Computed values

Within r2SCAN, F24 Lu4 Na7 Rb5 (P2) is found to have a cell volume (40 atoms) of 635.2 Å³.

Within TPSS, Mo4 Ru1 W1 (P4/mmm) is found to have a cell volume of 92.39 Å³ and a number of formula units Z of 1.

Within HSE06, Ge1 O5 Ti1 Zn1 (C2/c) is found to have a cell volume (32 atoms) of 386.9 Å³ and a volume per atom of 12.09 Å³.

Within r2SCAN+rVV10, Ga3 S4 (Pnnm) is found to have a cell volume of 660.5 Å³, a number of atoms in the cell of 28 and a volume per atom of 23.59 Å³.

Within r2SCAN, LaRh3In3 (I4/mmm) is found to have a cell volume (28 atoms) of 572.9 Å³.

Within PBEsol, Pt1 Ti3 (Pm-3m) is found to have a cell volume (4 atoms) of 62.64 Å³.

Within r2SCAN+rVV10, C7H8Cu2N16 (P-1) is found to have a cell volume of 719.4 Å³ and a number of formula units Z of 2.

Bi3 O2 Sb1 Se4 (Cm) was studied in PBEsol, where its cell volume equals 478.5 Å³ and its number of formula units Z equals 2.